[r2SCAN+rVV10] Ir(001) bonded to Sr-ended SrHfO3(101) (remark: this method failed a lab check: a work of adhesion's change between two substrates): work of interfacial separation per unit area = 1.47 J/m^2, work of adhesion Wad (at most 2γ_metal) = 1.47 J/m^2, Young contact angle θY = 126 degrees